Formula, Space group, Case, Functional, Remark, Result
4H-SiC, -, S-S pair (S_C–S_C), r²SCAN, S_C–S_C(+4) may not be converged, pair binding energy (energy cost of separating the pair) for S_C (q = +2) + S_C (q = +2) ⇌ (S_C–S_C) (q = +4) -1.83 eV
Ca3P6O6N8, P-3, electrons, HSE06 + SOC, -, absolute Seebeck coefficient S(T = 300 K) at doping level N = 1e+18 cm⁻³ -461 μV/K; absolute Seebeck coefficient S(T = 300 K) at doping level N = 1e+19 cm⁻³ -266 μV/K; absolute Seebeck coefficient S(T = 300 K) at doping level N = 1e+20 cm⁻³ -103 μV/K; absolute Seebeck coefficient S(T = 300 K) at doping level N = 1e+21 cm⁻³ -52 μV/K